[r2SCAN meta-GGA] IrPt₄ in No. 166: formation energy = 0.03 eV atom⁻¹
[r2SCAN meta-GGA] amorphous Co63Ti14Ta12B11 (remark: a learned potential made the glass): harmonic specific heat at 100 K = 0.192 J/(g K), harmonic specific heat at 150 K = 0.260 J/(g K), harmonic specific heat at 200 K = 0.298 J/(g K), harmonic specific heat at 250 K = 0.320 J/(g K), harmonic specific heat at 300 K = 0.334 J/(g K), harmonic specific heat at 400 K = 0.350 J/(g K)
[r2SCAN+D3(BJ)] beta-KrF₂ in No. 136, at 2 GPa: volume = 17.8 Å³ per atom
[r2SCAN+rVV10] Fr₂PdS₂ in No. 71: m_e* = 1.70 mₑ
[r2SCAN meta-GGA] PdHf₃O₈ in No. 3: bulk modulus K = 193 GPa
[r2SCAN with spin–orbit coupling] La₂AlN₃ in No. 15, electrons as charge carriers: Seebeck coefficient α for a doping density of 1e+18/cm³ at 900 K = -714 μV K⁻¹, Seebeck coefficient α for a doping density of 1e+19/cm³ at 900 K = -516 μV K⁻¹, Seebeck coefficient α for a doping density of 1e+20/cm³ at 900 K = -320 μV K⁻¹, Seebeck coefficient α for a doping density of 1e+21/cm³ at 900 K = -137 μV K⁻¹
[evGW0@r2SCAN] MgBe₂ZnS₄ in No. 111, +2% biaxial strain in the (001) plane: calculated energy band gap = 4.94 eV
[DFT (PBEsol)] Ru₇Al₂ in No. 164, on the lattice of Fe7Al2: avg. NN distance r_NN = 2.383 Å, d_avg (Ru site to first-shell neighbours) = 2.542 Å
[r2SCAN meta-GGA] Sc₅Bi in No. 65: total spin moment (SOC included) = 3.48 μB per formula unit
[r2SCAN meta-GGA] FePtNi2 in P4/mmm: density of states within about 0.2 eV of the Fermi energy = 0.543 states/eV per atom, average Fermi velocity = 4.006 10⁵ m/s, spin polarization around the Fermi energy = -60.31 %, largest single-site spin moment (m_max) = 3.368 μB
[r2SCAN meta-GGA] YPt2CuAl in I-4m2: optical reflectivity R at 450 nm = 47 %, optical reflectivity R at 550 nm = 50 %, optical reflectivity R at 633 nm = 61 %, optical reflectivity R at 650 nm = 62 %
[DFT (PBEsol)] ordered AlP₀.₂₅As₀.₇₅ in No. 25 (remark: doubtful): harmonic average of the effective mass of holes over crystal directions = 0.280 mₑ
[r2SCAN+rVV10] 40.5Al₂O₃-41.3HfO₂-18.3Y₂O₃ glass (mol%) (remark: a learned potential made the glass): harmonic specific heat at 500 K = 0.534 J/(g K), harmonic specific heat at 600 K = 0.556 J/(g K)
[r2SCAN meta-GGA] Mg8PdAu2 in Immm: density of states at the Fermi energy = 0.32 per eV per atom
[r2SCAN meta-GGA] Mg₂RhIn₅ in No. 63: Rh 4d partial density of states at the Fermi level per eV per Rh atom = 0.38, In 5s partial density of states at the Fermi level per eV per In atom = 0.089, In 5p partial density of states at the Fermi level per eV per In atom = 0.33
[r2SCAN+U] PtTiO₄ in No. 109, temperature: 300: phonon thermal conductivity in the c direction at 300 K from the BTE with r2SCAN+U force constants = 21.10 W/mK
[r2SCAN+rVV10] NaCdInBr₆ in No. 149: E_hull = 15 meV per atom, cohesive energy = 2.74 eV atom⁻¹, theoretical density = 4.55 g/cm^3
[r2SCAN+rVV10] LiPbNpBr6 in P-31c: local magnetic moment on Np = 3.76 μB
[r2SCAN meta-GGA] La₂Zn₃Ge₄ in No. 64: resistivity–mean free path product along the worst axis = 42.0 ×10⁻¹⁶ Ω m²
[r2SCAN+rVV10 with HSE06 band edges] ilmenite TiSnO₃, titanium-on-tin antisite defect, in the growth that favours it most (remark: further charges may be stable): defect formation energy of the +1 charge state for E_F at the valence band edge = 1.54 eV
[r2SCAN meta-GGA] KAlH₂ in No. 63: bulk modulus K = 20 GPa
[r2SCAN meta-GGA] Au₃InGa₇ in No. 167: EFG V_zz (In) = -1.39 ×10²¹ V/m², quadrupole asymmetry parameter for indium = 0.00, In quadrupolar coupling constant C_Q (absolute value) = 25.9 MHz, In NQR frequency ν_NQR (highest line) = 4.31 MHz
[HSE06 hybrid DFT] Sc₃Au₂Hg in No. 123: volume = 20.2 Å³ per atom
[r2SCAN meta-GGA] In2Ga3As4Sb in R3m, -2% biaxial strain in the (0001) plane: softest optical mode frequency at q = 0 (negative if unstable) = 27.99 1/cm
[HSE06 hybrid DFT] Na2Cd3F8 in R-3m: calculated smallest direct band-gap energy E_g,dir = 5.71 eV
[r2SCAN+rVV10] SnTe₂Se₆ in No. 12: vibrational contribution to the free energy at 50 K = 21 meV per atom, vibrational contribution to the free energy at 100 K = 15 meV per atom, vibrational contribution to the free energy at 200 K = -12 meV per atom, vibrational contribution to the free energy at 298 K = -50 meV per atom, vibrational contribution to the free energy at 600 K = -210 meV per atom, vibrational contribution to the free energy at 1000 K = -483 meV per atom
[r2SCAN meta-GGA] La₂Ni₅Pt₅ in No. 47: magnetic moment = 0.00 μB per atom
[HSE06 hybrid DFT] Cs₂RaI₄ in No. 12: calculated smallest direct band-gap energy E_g,dir = 4.52 eV, calculated fundamental gap including spin–orbit effects = 4.13 eV, calculated min. direct gap (incl. SOC) = 4.28 eV
[r2SCAN+rVV10] Cs₃Tl₂NpSe₆ in No. 12: magnetic moment = 0.28 μB per atom
[r2SCAN+rVV10] Fr2ZrI6 in Fm-3m: mean net atomic charge of Fr from Bader analysis = 0.84 e, mean net atomic charge of Zr from Bader analysis = 2.05 e, mean net atomic charge of I from Bader analysis = -0.62 e
[r2SCAN+U] Sr₃Mn₂CmO₈ in No. 38: volume = 13.0 Å³ per atom
[r2SCAN shifted to the HSE06 gap] Li₂Pb₃NpS₆ in No. 12: calculated absorption edge offset above E_g = 0.23 eV, absorption threshold for vertical transitions at α = 10 μm⁻¹ = 3.18 eV, absorption coefficient at 589 nm from direct transitions = 0.032 per μm, maximum theoretical PV efficiency for a 0.5-micrometer-thick absorber (direct absorption only) = 16.2 %